Computed values

When monoclinic Pd2CuAu2 (space group C2/m) is calculated with r²SCAN, the real part of the dielectric constant at a wavelength of 633 nm is -8.2 and the imaginary relative permittivity (2nk) at 633 nm is 16.

When Y3Ni4Ga4 (space group I-43m) is calculated with r²SCAN, the real part of the dielectric constant at a wavelength of 633 nm is -3.2 and the imaginary relative permittivity (2nk) at 633 nm is 22.

When orthorhombic Rb5CeO4 (space group Cmmm) is calculated with r2SCAN+rVV10, the real part of the dielectric constant at a wavelength of 633 nm is 2.1 and the imaginary relative permittivity (2nk) at 633 nm is 0.26.

When MoNi2Pd (space group Pmmm) is calculated with r²SCAN, the real part of the dielectric constant at a wavelength of 633 nm is -0.13 and the imaginary relative permittivity (2nk) at 633 nm is 37.

When tetragonal Rh2FeSi (space group P4/mmm) is calculated with r²SCAN, the real part of the dielectric constant at a wavelength of 633 nm is 0.48 and the imaginary relative permittivity (2nk) at 633 nm is 19.

When monoclinic Nb6CP2 (space group C2/m) is calculated with r²SCAN, the real part of the dielectric constant at a wavelength of 633 nm is 2.0 and the imaginary relative permittivity (2nk) at 633 nm is 26.

We ran r²SCAN on rhombohedral Sc2AuZn16 (space group R3m) and found that its real part of the dielectric constant at a wavelength of 633 nm is 2.0 and its imaginary relative permittivity (2nk) at 633 nm is 23.

When tetragonal Rh2InSn (space group P4/mmm) is calculated with r²SCAN, the real part of the dielectric constant at a wavelength of 633 nm is 3.3 and the imaginary relative permittivity (2nk) at 633 nm is 17.

When trigonal LaAcNi2Sb2 (space group P-3m1) is calculated with r²SCAN, the real part of the dielectric constant at a wavelength of 633 nm is 2.3 and the imaginary relative permittivity (2nk) at 633 nm is 14.

When BaBi2As2 (space group R-3m) is calculated with r2SCAN+rVV10, the real part of the dielectric constant at a wavelength of 633 nm is 8.9 and the imaginary relative permittivity (2nk) at 633 nm is 13.

We ran r²SCAN on tetragonal Sr2Rh3CuZn4 (space group P-4m2) and found that its real part of the dielectric constant at a wavelength of 633 nm is -5.6 and its imaginary relative permittivity (2nk) at 633 nm is 17.

We ran r²SCAN on orthorhombic Sc3Ni4As4 (space group Immm) and found that its real part of the dielectric constant at a wavelength of 633 nm is 3.3 and its imaginary relative permittivity (2nk) at 633 nm is 21.